DFT results

Calculations on a (100)-oriented surface of LiHfCu4 (F-43m, #216) with r2SCAN yield a surface energy σ of 1.5 J/m². With r2SCAN, we obtain for the (110) surface of Sr2Mg16In (Cm) a surface energy σ of 0.7 J/m².